Calculated properties

According to band alignment in G0W0 (on r²SCAN's bands), the (100) surface of orthorhombic CsLiO [Cmce, orthorhombic] has a G0W0 ionization potential of the most stable surface of 3.08 eV and a depth of the G0W0 quasiparticle conduction band edge below the vacuum level of -1.30 eV.

According to band alignment in G0W0 (on r²SCAN's bands), the (110) surface of trirutile Bi2MgO6 (remark: about 1.5 eV less on a face of like energy; a learned potential puts a cut that couldn't be used 0.08 J/m² lower) has a G0W0 ionization potential of the most stable surface of 8.87 eV and a depth of the G0W0 quasiparticle conduction band edge below the vacuum level of 7.71 eV.

According to band alignment in G0W0 (on r²SCAN's bands), the (001) surface of monoclinic AlNbO4 has a G0W0 ionization potential of the most stable surface of 8.84 eV and a surface one-shot GW electron affinity at the most stable facet of 2.91 eV.